r²SCAN run on C49 Ge2Hf, (021) face, Ge termination above Ge and Hf finished: E_surf = 1.0 J/m2